[PET-OMat-S (machine-learned potential)] CuInSSe (Cc): cell volume V (Z = 4) = 375.3 Å³
[DFT (r2SCAN)] CsKCo2O5 (R-3m): cell volume (hexagonal axes, 27 atoms) = 461.2 Å³, volume per atom = 17.08 Å³
[revPBE] WTiO₄ (Cmmm): conventional cell volume (Z = 2) = 134.5 Å³
[PET-OMat-S (machine-learned potential)] CoRhAs₂ (P2₁/m): unit cell volume = 117.8 Å³, number of formula units Z = 2